Computed values

- iron lead silicide Fe$_2$PbSi in P4/mmm, no. 123: MS-B86bl net magnetic moment 1.0 μB per atom
- titanium tin oxide TiSn$_2$O$_4$ in P4$_2$/mbc, no. 135: r2SCAN+rVV10 net magnetic moment 0.0 μB per atom